Simulation summary

monoclinic WP2, -3% strain applied along the [100] axis | DFT (r2SCAN) | longest P–X distance (X = first-shell neighbor): 2.706 angstrom | avg. transverse strain εT: 0.650 %